Calculated properties

Ge3Se2S (C2/m, no. 12), n-type conduction
functional: HSE06 + SOC
maximum power factor divided by relaxation time at 300 K: 13 ×10¹⁰ W/(m K² s)
maximum power factor divided by relaxation time at 600 K: 42 ×10¹⁰ W/(m K² s)
maximum power factor divided by relaxation time at 900 K: 81 ×10¹⁰ W/(m K² s)

K2PdF4 (potassium tetrafluoropalladate(II)) (C2/m, no. 12), n-type conduction
functional: HSE06 + SOC
remark: The electrons are so heavy that they may hop rather than move in bands, which the calculation assumes
maximum power factor divided by relaxation time at 300 K: 15 ×10¹⁰ W/(m K² s)
maximum power factor divided by relaxation time at 600 K: 16 ×10¹⁰ W/(m K² s)
maximum power factor divided by relaxation time at 900 K: 14 ×10¹⁰ W/(m K² s)

Bi2Ge2Se5 (P-3m1, no. 164), n-type conduction
functional: HSE06 + SOC
maximum power factor divided by relaxation time at 300 K: 4.0 ×10¹⁰ W/(m K² s)

ordered Ba1.5Sr0.5GeO4 (P-3m1, no. 164), n-type conduction
functional: HSE06 + SOC
maximum power factor divided by relaxation time at 300 K: 2.6 ×10¹⁰ W/(m K² s)
maximum power factor divided by relaxation time at 600 K: 7.1 ×10¹⁰ W/(m K² s)
maximum power factor divided by relaxation time at 900 K: 13 ×10¹⁰ W/(m K² s)

monoclinic Cu2SiS3, positive charge carriers (holes)
functional: r²SCAN + SOC
remark: The undoped crystal's own electrons and holes change the coefficient by 10 μV/K or more up to 10¹⁹ per cm³ at 900 K, and the second set's often at heavier doping and lower temperature too. Those values hang on the gap, and on giving electrons and holes the same relaxation time. r2SCAN usually makes a gap too narrow. HSE06 gives these bands a gap of 1.75 eV
maximum S²σ/τ at 300 K for abs(S) ≥ 100 μV/K: 4.9 ×10¹⁰ W/(m K² s)

GaSiO3 (P-31m, no. 162), n-type conduction
functional: r²SCAN + SOC
maximum power factor divided by relaxation time at 300 K: 9.6 ×10¹⁰ W/(m K² s)
maximum power factor divided by relaxation time at 600 K: 28 ×10¹⁰ W/(m K² s)
maximum power factor divided by relaxation time at 900 K: 44 ×10¹⁰ W/(m K² s)

Mg2OsH6 (Fm-3m, no. 225), positive charge carriers (holes)
functional: HSE06 + SOC
remark: The holes are so heavy that they may hop rather than move in bands, which the calculation assumes
maximum power factor divided by relaxation time at 300 K: 22 ×10¹⁰ W/(m K² s)
maximum power factor divided by relaxation time at 600 K: 33 ×10¹⁰ W/(m K² s)
maximum power factor divided by relaxation time at 900 K: 37 ×10¹⁰ W/(m K² s)

WSeS (tungsten sulfoselenide) (P-3m1, no. 164), n-type conduction
functional: HSE06 + SOC
maximum power factor divided by relaxation time at 300 K: 18 ×10¹⁰ W/(m K² s)
maximum power factor divided by relaxation time at 600 K: 54 ×10¹⁰ W/(m K² s)
maximum power factor divided by relaxation time at 900 K: 89 ×10¹⁰ W/(m K² s)